With r2SCAN meta-GGA, we obtain for BaRuO3 in P-6m2 (remark: the magnetic order is undecided) a total magnetic moment of 0.00 μB/formula unit.
With r2SCAN meta-GGA, we obtain for LaY3Mn4Si4 in P4mm a total magnetic moment of 0.00 μB/formula unit.